Simulation summary

r²SCAN predicts that Ti₃IrN (Imma) has an ε′(633 nm) of 2.4 and an ε_2 at 633 nm of 17.